DFT results

Calculations on interstitial oxygen in sillenite Bi12GeO20 (growth conditions most conducive to defect formation) with r²SCAN with HSE06 band edges (remark: further charges may be stable) yield an E_form (EF at midgap) of 1.70 eV. With r²SCAN+rVV10, we obtain for hexagonal Mg (10-11) on a tetragonal TaMoN (001) substrate a separation work of 1.70 J/m², a minimum atom–atom distance between film and substrate of 2.15 angstrom and a work function of Mg minus that of TaMoN of 1.12 eV. With r²SCAN+rVV10, we obtain for the Mn-Fe-Co compound Mn3Fe2Co2 (#160) a density of states N(E) averaged over approximately EF ± 0.2 eV of 1.416 states/eV per atom. Calculations on NaSr3RuO6 (R-3c) with r²SCAN with spin–orbit coupling yield a magnetocrystalline anisotropy coefficient of -0.10 MJ/m³ and a magneto-crystalline anisotropy energy E_MCA of -0.098 meV per magnetic atom. Calculations on the Hf-Ti-Ta-Fe compound Hf7TiTa4Fe4 (#12) with r²SCAN yield an average bond length from Ti to its 13 closest atoms of 3.097 angstrom and an average bond length from Hf to its 13 closest atoms of 3.020 angstrom. With G0W0+BSE, we obtain for C2H12F6N6Ti (#12) (under biaxial strain of +2.4% in the (001) plane, other dimensions fixed) a refractive index at 589 nm including excitonic effects of 1.459. Calculations on Rb3SmDy2S6 (rubidium samarium dysprosium sulfide) (#12) with r²SCAN+rVV10 shifted to the HSE06 gap yield a n(589 nm, E ⊥ ab) of 2.18, an index of refraction along b at a wavelength of 589 nm of 2.29 and an a-axis refractive index at 589 nm of 2.29. With DFT-LDA, we obtain for Nb2NiSi2 (niobium nickel silicide) (#127) a density of states N(E) averaged over approximately EF ± 0.2 eV of 0.573 states/eV per atom. Calculations on the Ba-Pt compound Ba2Pt (#166) with r²SCAN yield an electrical resistivity at 300 K of 21.9 μΩ cm. With r²SCAN+rVV10, we obtain for K2Sn(SH)6 (#148) an energy above hull (E_hull) of 0.0 meV atom⁻¹, an E_coh of 3.08 eV atom⁻¹, a density of 2.31 g/cc and a SOC-corrected formation energy of -0.562 eV atom⁻¹. With r²SCAN with HSE06 band edges, we obtain for oxygen-site nitrogen in NaZnPO4 (#14) (4e site, x = 0.31, y = 0.64, z = 0.09, in the growth limit that most favours the defect) a formation energy in the 0 charge state with the Fermi level at the valence band maximum of 2.39 eV and a formation energy in the -1 charge state with the Fermi level at the valence band maximum of 5.36 eV. Calculations on amorphous Si59C41 at 2.348 g/cm³ with r²SCAN with HSE06's shift (remark: a learned potential made the glass; this method failed a lab check: refractive index) yield an index of refraction at 633 nm of 3.162. With r²SCAN+rVV10, we obtain for C10H12N4O5S (P1) an elastic stiffness C44 of 8.7 GPa, an elastic stiffness C55 of 11.2 GPa, an elastic stiffness C66 of 10.6 GPa, an elastic stiffness C14 of 1.2 GPa, an elastic stiffness C15 of -1.0 GPa and an elastic stiffness C16 of -4.6 GPa. Calculations on interstitial nickel in Ca4NiO6 (calcium nickel oxide) (#167) (equilibrated with the crystal's decomposition phases) with r²SCAN with HSE06 band edges (remark: further charges may be stable) yield a formation energy in the +1 charge state with the Fermi level at the valence band maximum of 2.35 eV and a formation energy in the 0 charge state with the Fermi level at the valence band maximum of 4.83 eV. Calculations on CaAuF4 (calcium gold fluoride) (#140) with r²SCAN and HSE06 yield a static k value of 6.6. With r²SCAN, we obtain for ScZrGa (P63/mmc) a Sc–Ga nearest-neighbor distance of 2.78 angstrom and a first-neighbor distance r(Zr–Zr) of 3.03 angstrom. With mBEEF, we obtain for the (010) surface plane of HfZr2TiN2 (hafnium zirconium titanium nitride) (#38) (15.2 Å thick film) a density of states N(E) averaged over approximately EF ± 0.2 eV of 0.679 states/eV per atom. Calculations on InGaAl2B2As6 (#6) with GGA-PBEsol yield a volume of 20.2 A^3/atom. Calculations on Na3Fe(SO4)3 (#148) with r²SCAN+U yield a computed direct band gap of 2.40 eV. Calculations on positive charge carriers (holes) in Sc3GaO6 (scandium gallium oxide) (#36) with HSE06 with spin–orbit coupling yield a (PF/τ)_max (300 K) of 8.9 ×10¹⁰ W/(m K² s), a (PF/τ)_max (600 K) of 28 ×10¹⁰ W/(m K² s) and a (PF/τ)_max (900 K) of 39 ×10¹⁰ W/(m K² s). Calculations on GeAsTe3 (#11) with r²SCAN+rVV10 yield an As 4p PDOS per atom integrated over occupied states of 3.0, an EF-referenced center of mass of the occupied As 4p partial DOS of -4.27 eV, a Te 5s PDOS per atom integrated over occupied states of 1.8, an EF-referenced center of mass of the occupied Te 5s partial DOS of -11.04 eV, a Te 5p PDOS per atom integrated over occupied states of 4.1 and an EF-referenced center of mass of the occupied Te 5p partial DOS of -2.67 eV. With r²SCAN, we obtain for Ca8N4S (#216) (remark: signs depend on the cell's orientation) an electro-optic coefficient r41 of 2.65 pm/V. With PBEsol+SOC, we obtain for La2AgIn3 (P3m1) a density of states N(E) averaged over approximately EF ± 0.2 eV of 0.272 states/eV per atom. With r²SCAN+rVV10, we obtain for SiTe (R3m) a ΔEf of 0.23 eV atom⁻¹. With r²SCAN, we obtain for Ni5AuSe8 (F-43m) a Ni 3d PDOS per atom integrated over occupied states of 8.6, an EF-referenced center of mass of the occupied Ni 3d partial DOS of -2.62 eV, an Au 5d PDOS per atom integrated over occupied states of 9.5, an EF-referenced center of mass of the occupied Au 5d partial DOS of -4.72 eV, a Se 4p PDOS per atom integrated over occupied states of 4.5 and an EF-referenced center of mass of the occupied Se 4p partial DOS of -3.97 eV. Calculations on LaSn2Sb2 (lanthanum tin antimonide) (#63) with r²SCAN+rVV10 yield a first-neighbor distance r(Sn–Sn) of 3.07 angstrom, a Sn–Sb nearest-neighbor distance of 3.09 angstrom, a first-neighbor distance r(Sb–Sb) of 3.11 angstrom and a La–Sb nearest-neighbor distance of 3.26 angstrom. Calculations on the (310) surface plane of Ba3Sc2Ir2O12 (barium scandium iridium oxide) (#224) with r²SCAN yield a surface formation energy of 1.19 J/m². With r²SCAN, we obtain for LuMn6Se8 (lutetium manganese selenide) (#225) (under uniaxial strain of +1% in the [111] direction) (remark: not the ground state) a net spin moment of 1.93 Bohr magnetons per atom. Calculations on Sr2AuO2Cl (#166) (fixed Sr2AuO2Br cell) with r²SCAN+D3(BJ) yield a lowest zone-centre optic mode frequency (negative when imaginary) of 50.08 cm-1, a one-third of the trace of the high-frequency dielectric tensor of 3.474, a directionally averaged long-wavelength refractive index of 1.864 and a birefringence (ne − no) of -0.023. With r²SCAN, we obtain for Y3Ag4Al2 (C2/m) an average Ag-site bond length (3 nearest neighbors) of 2.712 angstrom. Calculations on tellurium-site iodine (site 2 of 4) in HfTiTe4 (hafnium titanium telluride) (#164) (substituted fraction x = 1/24) with PET-OMat-S (machine-learned potential) (remark: doubtful: it includes the strain energy of another functional's geometry) yield a substitution energy E_sub of -0.36 eV. Calculations on NaV2O4 (sodium vanadium oxide) (#15) with HSE yield a computed band gap of 1.23 eV.